First-principles data

With r²SCAN, we obtain for ordered Hf0.2Ti0.8Ir in No. 123 a real part of the dielectric function at 633 nm of 16 and an imaginary part of the dielectric function at 633 nm of 25.

Calculations on Mg6NiCoO8 in No. 123 with r2SCAN+U yield an electron DOS mass mde of 21 m_0, a NC (300 K) of 2.5e+21 per cm³, an energy of the next same-spin conduction band above the lowest conduction band of 0.03 eV, an effective hole mass of 4.1 m_0, a hole density-of-states effective mass of 5.1 m_0 and an effective density of states at the valence band edge at room temperature of 2.9e+20 per cm³.

Calculations on LiPd2Sn2 in P-3m1 with r²SCAN yield a R(450 nm) of 58 %, a R(550 nm) of 52 %, a R(633 nm) of 51 % and a R(650 nm) of 51 %.

With r²SCAN, we obtain for Sr2Ir3O8 in No. 12 an energy above the hull (EAH) of 27 meV per atom, a cohesive energy of 5.28 eV atom⁻¹, a mass density of 8.02 g cm⁻³ and a DFT+SOC formation energy of -1.637 eV atom⁻¹.

With r²SCAN, we obtain for Cu2O3 in No. 43 a mass density of 5.93 g cm⁻³, a ΔE vs. competing phases of 73 meV per atom and a cohesive energy of 3.81 eV atom⁻¹.

Calculations on AlN(0001) covered by CoAl with r²SCAN yield an interface energy of 1.68 J m-2.

With r2SCAN + SOC, we obtain for electrons in Ba3CaGe2 in Ibam (remark: The undoped crystal's own electrons and holes change the coefficient by 10 μV/K or more up to 10¹⁸ per cm³ at 300 K, up to 10¹⁹ at 600 K and up to 10²⁰ at 900 K, and the second set's often at heavier doping and lower temperature too. Those values hang on the gap, and on giving electrons and holes the same relaxation time. r2SCAN usually makes a gap too narrow. HSE06 gives these bands a gap of 0.33 eV) a 600 K Seebeck coefficient when doped to 1e+18 carriers per cubic centimeter of -90 μV/K, a 600 K Seebeck coefficient when doped to 1e+19 carriers per cubic centimeter of -182 μV/K, a 600 K Seebeck coefficient when doped to 1e+20 carriers per cubic centimeter of -100 μV/K and a 600 K Seebeck coefficient when doped to 1e+21 carriers per cubic centimeter of -66 μV/K.

Calculations on parakeldyshite (Na2ZrSi2O7) with r²SCAN yield an average electron effective mass of 0.83 m_0.

With r²SCAN, we obtain for TiTcRhSn in No. 216 a DOS at EF of 0.027 per eV per atom.

With r²SCAN, we obtain for Zr4NbN4 in No. 87 a CIELAB lightness of 84, a CIE a* of -1, a colour coordinate b* of 5 and a CIELAB chroma C* of 5.

Calculations on Sr3Ni2Ga3 in Cmcm with r²SCAN yield a spectral width of the hyperbolic regime of 0.00 eV and a mean imaginary dielectric constant ε₂ due to interband transitions at wavelengths of 800 to 2500 nm of 37.

With r2SCAN+rVV10 shifted to the HSE06 gap, we obtain for C18H42N4O4 in No. 2 a direct absorption onset at α = 1 μm⁻¹ of 7.16 eV, a theoretical onset energy in excess of the band gap Eg of 0.02 eV, a direct absorption onset at α = 10 μm⁻¹ of 7.41 eV, an absorption coefficient at 589 nm from direct transitions of 0.00 per μm and an ideal solar cell efficiency for a 0.5 μm thick absorber with direct absorption only of 0.0 %.